LaIrPtSi (space group Cmcm)
functional: r2SCAN meta-GGA
volumetric mass density: 11.84 g/cm^3
E_coh per atom: 6.63 eV atom⁻¹
N(EF): 0.323 per eV per atom

VO(PO4) (space group P4/nmm)
functional: r2SCAN+rVV10
volumetric mass density: 3.40 g/cm^3
formation energy ΔEcp relative to the most competing phases: 9 meV per atom
E_coh per atom: 5.71 eV atom⁻¹

PBr₂Cl (space group P1̄)
functional: r2SCAN+rVV10
volumetric mass density: 3.09 g/cm^3
formation energy ΔEcp relative to the most competing phases: 9 meV per atom
E_coh per atom: 2.50 eV atom⁻¹

NaLiNiF₆ (space group P321)
functional: r2SCAN+U
volumetric mass density: 3.26 g/cm^3
formation energy ΔEcp relative to the most competing phases: 1 meV per atom

Tb₂Ru₂CuSi (space group C2/m)
functional: r2SCAN meta-GGA
volumetric mass density: 9.95 g/cm^3
formation energy ΔEcp relative to the most competing phases: 60 meV per atom
N(EF): 0.60 per eV per atom

ordered Ta₀.₅Nb₀.₅N (space group P4/mmm)
functional: r2SCAN meta-GGA
volumetric mass density: 11.74 g/cm^3
avg. NN distance rNN: 2.198 Å
cell parameter a: 3.116 Å
lattice parameter c: 4.397 Å
average nearest-neighbor distance at the 6-coordinate N site: 2.202 Å

Ag₂LaLuS₄ (space group Pc)
functional: r2SCAN meta-GGA
volumetric mass density: 5.76 g/cm^3
E_coh per atom: 4.77 eV atom⁻¹

α-ThCl₄
functional: r2SCAN+rVV10
volumetric mass density: 4.71 g/cm^3
formation energy ΔEcp relative to the most competing phases: -365 meV per atom
E_coh per atom: 4.91 eV atom⁻¹
measured: density = 4.64 g/cm³ (tetragonal); ThCl4 (I41/amd): cohesive energy = 4.75 eV per atom (heats of formation)

Co₂Rh₄ZnGa (space group R3̄m)
functional: DFT (PBE)
volumetric mass density: 10.27 g/cm^3
formation energy ΔEcp relative to the most competing phases: 100 meV per atom
E_coh per atom: 4.79 eV atom⁻¹
N(EF): 1.18 per eV per atom

AsTeI (space group P3m1)
functional: optB86b-vdW
volumetric mass density: 5.76 g/cm^3
formation energy ΔEcp relative to the most competing phases: -37 meV per atom

K₂PdF₄ (space group C2/m)
functional: r2SCAN meta-GGA
volumetric mass density: 3.60 g/cm^3
formation energy ΔEcp relative to the most competing phases: -30 meV per atom
E_coh per atom: 3.72 eV atom⁻¹

Sc₂RuSi₂ (space group C2/m)
functional: DFT (PBE)
volumetric mass density: 4.75 g/cm^3
formation energy ΔEcp relative to the most competing phases: 8 meV per atom
E_coh per atom: 5.70 eV atom⁻¹
N(EF): 0.65 per eV per atom

AlCrN₂ (space group R3̄m)
functional: r2SCAN meta-GGA
volumetric mass density: 5.18 g/cm^3
formation energy ΔEcp relative to the most competing phases: 91 meV per atom
E_coh per atom: 5.32 eV atom⁻¹

Ni₂Ga (space group P6₃/mmc)
functional: DFT (PBE)
volumetric mass density: 8.69 g/cm^3
formation energy ΔEcp relative to the most competing phases: 24 meV per atom
E_coh per atom: 4.36 eV atom⁻¹
N(EF): 0.42 per eV per atom

KMnCl₄ (space group R3̄)
functional: r2SCAN+U
volumetric mass density: 2.39 g/cm^3
formation energy ΔEcp relative to the most competing phases: 32 meV per atom

Rb₃In₁₀ (space group I4/mmm)
functional: r2SCAN+rVV10
volumetric mass density: 5.43 g/cm^3
E_coh per atom: 2.35 eV atom⁻¹
N(EF): 0.489 per eV per atom

Na₂NiAs₂ (space group Cmcm)
functional: r2SCAN meta-GGA
volumetric mass density: 3.83 g/cm^3
formation energy ΔEcp relative to the most competing phases: 1 meV per atom
E_coh per atom: 2.97 eV atom⁻¹

Al2InGa3As6 (space group P31m)
functional: DFT (PBEsol)
volumetric mass density: 4.821 g/cm^3
avg. NN distance rNN: 2.471 Å
cell parameter a: 7.020 Å
lattice parameter c: 6.678 Å
average bond length from In to its 4 closest atoms: 2.614 Å
average bond length from Al to its 4 closest atoms: 2.449 Å

La2CrO6 (space group I-42m)
functional: r2SCAN meta-GGA
volumetric mass density: 4.98 g/cm^3
formation energy ΔEcp relative to the most competing phases: 65 meV per atom
E_coh per atom: 6.13 eV atom⁻¹

ThOS (space group P4/nmm)
functional: r2SCAN+rVV10
volumetric mass density: 8.77 g/cm^3
formation energy ΔEcp relative to the most competing phases: -120 meV per atom
E_coh per atom: 7.50 eV atom⁻¹
measured: density = 8.78 g/cm³ (PbFCl type, X-ray density)

KCdSn (space group P6₃/mmc)
functional: r2SCAN+rVV10
volumetric mass density: 4.47 g/cm^3
formation energy ΔEcp relative to the most competing phases: 128 meV per atom
E_coh per atom: 2.05 eV atom⁻¹
N(EF): 0.45 per eV per atom

NH₄ClO₃ (space group R3m)
functional: r2SCAN+D4
volumetric mass density: 1.99 g/cm^3
formation energy ΔEcp relative to the most competing phases: 376 meV per atom
measured: density = 1.91 g/cm³ (trigonal)

Y₂ZrSb₂ (space group I4/mmm)
functional: r2SCAN+rVV10
volumetric mass density: 6.32 g/cm^3
formation energy ΔEcp relative to the most competing phases: 19 meV per atom
E_coh per atom: 5.17 eV atom⁻¹
N(EF): 0.52 per eV per atom

NbGeSb (space group P4/nmm)
functional: r2SCAN+rVV10
volumetric mass density: 8.39 g/cm^3
formation energy ΔEcp relative to the most competing phases: -50 meV per atom
E_coh per atom: 4.95 eV atom⁻¹
N(EF): 0.22 per eV per atom